Computed values

LDA run on Ga2Th (space group P6/mmm, hexagonal) finished: volume of the unit cell (3 atoms) = 63.33 Å³
r2SCAN run on LaLuB2O6 (space group P-1, triclinic) finished: volume of the unit cell (Z = 2) = 238.6 Å³